| formula | symmetry | case | functional | remark | electron effective mass [electron masses] |
|---|---|---|---|---|---|
| C14H14Cl2N2OZn | P-1 | at 1 GPa | HSE06+D3(BJ) | doubtful: the cell isn't fully relaxed | 5.10 |
| VRbSbI₆ | P312 | - | r2SCAN+U+rVV10 | - | 1.30 |
| WNbBa₂N₅ | Cmc2₁ | - | r2SCAN | - | 1.20 |
| Cd₃BaSe₄ | P6₃/mmc | - | PBEsol | - | 0.26 |
| NiNaP₃O₉ | R3 | - | r2SCAN+U | - | 33.00 |
| PbPt₂Ti₂Si | P-4m2 | - | PBEsol | doubtful | 1.10 |
| ordered SnSbO₂I₀.₅Cl₀.₅ | Amm2 | - | r2SCAN | doubtful: the result may have an error that comes from the set-up or the analysis | 0.39 |
| Y₂NdNa₃S₆ | C2/m | - | r2SCAN | - | 0.57 |